First-principles data

compound & space group & functional & remark & result \\
\hline
Ir$_2$Zn$_3$Sn & Cmcm & DFT (r2SCAN) & - & magnetic moment 0.00 μB per formula unit \\
TiVCrN$_3$ & P3m1 & WC & another spin order may be lower & total spin moment 2.25 μB/formula unit \\
Zr$_{14}$N$_{19}$ & C2/m & DFT (r2SCAN) & the magnetic order is undecided & magnetic moment 0.3 μB per formula unit \\
Cs3YBi2Se6 & C2/m & r2SCAN+rVV10 & - & net magnetic moment 0.00 μB/formula unit \\
KSnBr$_5$ & R32 & r2SCAN+rVV10 & - & magnetic moment 0.00 μB/formula unit \\
KCoP$_3$O$_9$ & P$\bar{6}$c2 & r2SCAN+U & - & total magnetic moment per formula unit 0.00 μB \\
InSbSe$_3$ & R3m & DFT (r2SCAN) & - & magnetic moment 0.00 μB/formula unit \\
KTl & Cmce & DFT (r2SCAN) & - & total magnetic moment per formula unit 0.00 μB \\
α-Na$_2$PtO$_3$ & - & DFT (r2SCAN) & - & net moment per formula unit 0.00 μB \\
Mo$_2$Ir$_3$Co$_3$ & Pm & AM05 & other calculations of this phase find no net moment & magnetic moment 0.60 μB per formula unit \\
CaYV$_2$O$_6$ & P2$_1$ & r2SCAN+U & the magnetic order is undecided & magnetic moment 3.0 μB per formula unit \\
Rh$_2$PtIn & I4/mmm & DFT (r2SCAN) & - & total magnetic moment 0.85 μB/formula unit \\
defect chalcopyrite Hg$_2$SnSe$_4$ & - & DFT-PBE & - & magnetic moment 0.00 μB/formula unit \\
Bi3InO6 & Ia-3 & DFT (r2SCAN) & - & total magnetic moment 0.00 μB per formula unit \\
YPdTeO$_6$ & P$\bar{3}$1c & DFT (r2SCAN) & - & total magnetic moment per formula unit 0.00 μ_B \\
CuAlSi2N4 & I-4 & DFT (r2SCAN) & - & total spin moment 0.00 μB/formula unit \\